First-principles data

compound & symmetry & theory & hole effective mass at 8° from the b axis [mₑ] & mh* at 22° from [110] [mₑ] & hole effective mass perpendicular to the ab plane [mₑ] \\
\hline
C2 Co1 O6 Sr1 & P-1, triclinic & r2SCAN+U & 2.4 & 3.5 & 28 \\